Calculated properties

r²SCAN run on cubic MgN2Sc6Zn in Fm-3m finished: M_tot per f.u. = 0.00 μ_B
GGA-PBE run on rhombohedral BrFe2P in R-3m (remark: another spin order may be lower) finished: M_tot per f.u. = 2.14 μ_B
r²SCAN run on tetragonal CeGe2Ru2 in I4/mmm finished: M_tot per f.u. = 0.97 μ_B
r2SCAN+rVV10 run on tetragonal AgAu2CoIn2 in P-4m2 (remark: not the ground state) finished: M_tot per f.u. = 2.00 μ_B
r²SCAN run on LiCuPaO4 in Imma (remark: the magnetic order is undecided) finished: M_tot per f.u. = 1.00 μ_B
r2SCAN+rVV10 run on orthorhombic Cu3PdSbSe5 in P2_12_12_1 finished: M_tot per f.u. = 0.00 μ_B
r²SCAN run on WFe3C in P4/mmm (remark: the magnetic order is undecided) finished: M_tot per f.u. = 0.00 μ_B
r²SCAN run on orthorhombic LiN2Rb in Pmmm finished: M_tot per f.u. = 0.00 μ_B
r²SCAN run on cubic Ni3Zn in Pm-3m finished: M_tot per f.u. = 1.43 μ_B
r²SCAN run on luzonite-type InGa3P4 in P-43m finished: M_tot per f.u. = 0.00 μ_B
r2SCAN+U run on rhombohedral AlBi2FeO6 in R3 finished: M_tot per f.u. = 0.00 μ_B
r²SCAN run on cubic AsFe16Ga7Sc6 in Fm-3m finished: M_tot per f.u. = 41.26 μ_B
r²SCAN run on orthorhombic Ba2Cu3O5 in Cmmm finished: M_tot per f.u. = 0.00 μ_B
r2SCAN+rVV10 run on orthorhombic BaFeO5Sr2 in Immm finished: M_tot per f.u. = 2.70 μ_B
r²SCAN run on hexagonal FeS6Ta3 in P6_322 (remark: the magnetic order is undecided) finished: M_tot per f.u. = 3.48 μ_B
r2SCAN+rVV10 run on UO2(OH)2·H2O in Ima2 finished: M_tot per f.u. = 0.00 μ_B
r²SCAN run on SrTiO in C2/m finished: M_tot per f.u. = 0.10 μ_B
r²SCAN run on tetragonal In2N4Zn3 in I-4 finished: M_tot per f.u. = 0.00 μ_B
r2SCAN+rVV10 run on trigonal CoFRb2Se2 in P-3m1 finished: M_tot per f.u. = 0.00 μ_B
r²SCAN run on tetragonal Al2SrTe4 in I422 finished: M_tot per f.u. = 0.00 μ_B
r²SCAN run on hexagonal BFeW in P-62m finished: M_tot per f.u. = 0.00 μ_B
r²SCAN run on orthorhombic InMgSr in Pnma finished: M_tot per f.u. = 0.00 μ_B
GGA-PBEsol run on L12 FePd3 finished: M_tot per f.u. = 4.33 μ_B
PBEsol+U run on goethite (HFeO2) in Pnma finished: M_tot per f.u. = 0.00 μ_B